Calculated properties

Crystal; Space group; Theory; Highest e_31,f under substrate clamping [C/m²]; Largest energy harvesting figure of merit e_31,f²/ε [GPa]
Nb3Sb(PO4)6; R3; r2SCAN meta-GGA; 0.62; 3.0